Calculated properties

rhombohedral NaSr2Zr5Zn14 [R3m] by r2SCAN+rVV10 => unit cell volume (hexagonal axes) 1333 Å³, number of formula units Z 3
orthorhombic LiGe2Te3 [Pnma] by r2SCAN+rVV10 => unit cell volume (Z = 4) 640.8 Å³, volume per atom 26.70 Å³